Calculated properties

Calculations on Y8AsTe4S3 (No. 166) with r2SCAN+rVV10 yield a field gradient Vzz (As) of -0.46 ×10²¹ V/m², a field gradient's asymmetry (As) of 0.00, a quadrupole coupling size (As) of 3.43 MHz, a highest NQR line (As) of 1.72 MHz, a field gradient Vzz (S) of 0.58 ×10²¹ V/m² and a field gradient's asymmetry (S) of 0.36.
Calculations on LiAgTiF6 (No. 163) with r2SCAN yield a field gradient Vzz (Ti) of 0.80 ×10²¹ V/m², a field gradient's asymmetry (Ti) of 0.00, a quadrupole coupling size (Ti) of 4.81 MHz, a highest NQR line (Ti) of 1.03 MHz, a field gradient Vzz (F) of 4.91 ×10²¹ V/m² and a field gradient's asymmetry (F) of 0.38.
Calculations on Ni4PtSn (P6/mmm) with r2SCAN yield a field gradient Vzz (Ni) of -0.93 ×10²¹ V/m², a field gradient's asymmetry (Ni) of 0.00, a quadrupole coupling size (Ni) of 3.64 MHz, a highest NQR line (Ni) of 1.82 MHz, a field gradient Vzz (Sn) of -11.1 ×10²¹ V/m² and a field gradient's asymmetry (Sn) of 0.00.
With r2SCAN+U, we obtain for vanadium(III) metaphosphate (No. 19) a field gradient Vzz (V) of -7.88 ×10²¹ V/m², a field gradient's asymmetry (V) of 0.05, a quadrupole coupling size (V) of 9.91 MHz and a highest NQR line (V) of 2.12 MHz.
With r2SCAN, we obtain for CrNi5Pd2 (No. 139) a field gradient Vzz (Cr) of 2.03 ×10²¹ V/m², a field gradient's asymmetry (Cr) of 0.00, a quadrupole coupling size (Cr) of 7.37 MHz, a highest NQR line (Cr) of 3.68 MHz, a field gradient Vzz (Pd) of 0.56 ×10²¹ V/m² and a field gradient's asymmetry (Pd) of 0.00.
With r2SCAN+rVV10, we obtain for C13H10CuN2O4 (No. 4) a field gradient Vzz (Cu) of -17.6 ×10²¹ V/m², a field gradient's asymmetry (Cu) of 0.21, a quadrupole coupling size (Cu) of 93.7 MHz and a highest NQR line (Cu) of 47.2 MHz.
With r2SCAN+U, we obtain for BiCoF6 (P-1) a field gradient Vzz (Bi) of -6.99 ×10²¹ V/m², a field gradient's asymmetry (Bi) of 0.17, a quadrupole coupling size (Bi) of 71.3 MHz, a highest NQR line (Bi) of 11.9 MHz, a field gradient Vzz (Co) of 24.0 ×10²¹ V/m² and a field gradient's asymmetry (Co) of 0.07.
Calculations on Ca3LaIr2 (C2/m) with r2SCAN yield a field gradient Vzz (La) of 6.35 ×10²¹ V/m², a field gradient's asymmetry (La) of 0.23, a quadrupole coupling size (La) of 31.6 MHz and a highest NQR line (La) of 6.74 MHz.
Calculations on RbCeMnSe3 (No. 63) with r2SCAN+rVV10 yield a field gradient Vzz (Rb) of -0.41 ×10²¹ V/m², a field gradient's asymmetry (Rb) of 0.53, a quadrupole coupling size (Rb) of 1.32 MHz, a highest NQR line (Rb) of 0.691 MHz, a field gradient Vzz (Mn) of -3.43 ×10²¹ V/m² and a field gradient's asymmetry (Mn) of 0.22.
With r2SCAN, we obtain for Ba2RhC2 (P-3m1) a field gradient Vzz (Ba) of 13.0 ×10²¹ V/m², a field gradient's asymmetry (Ba) of 0.00, a quadrupole coupling size (Ba) of 74.0 MHz, a highest NQR line (Ba) of 37.0 MHz, a field gradient Vzz (Rh) of -24.6 ×10²¹ V/m² and a field gradient's asymmetry (Rh) of 0.00.
With r2SCAN+U+rVV10, we obtain for Na2Mn3Br8 (No. 166) a field gradient Vzz (Na) of -0.46 ×10²¹ V/m², a field gradient's asymmetry (Na) of 0.00, a quadrupole coupling size (Na) of 1.16 MHz, a highest NQR line (Na) of 0.582 MHz, a field gradient Vzz (Mn) of 0.69 ×10²¹ V/m² and a field gradient's asymmetry (Mn) of 0.27.
With r2SCAN, we obtain for LaRhCu2 (No. 59) a field gradient Vzz (La) of 12.0 ×10²¹ V/m², a field gradient's asymmetry (La) of 0.65, a quadrupole coupling size (La) of 59.6 MHz, a highest NQR line (La) of 12.2 MHz, a field gradient Vzz (Rh) of 10.5 ×10²¹ V/m² and a field gradient's asymmetry (Rh) of 0.82.